Calculated properties

Li5WO5 [C2/m] by r²SCAN+U -> energy above hull (E_hull) 43 meV per atom, ρ 4.71 g/cc
Cs3GeF7 [P4/mbm] by r²SCAN -> energy above hull (E_hull) 0.0 meV per atom, cohesive energy per atom 4.09 eV/atom, ρ 4.60 g/cc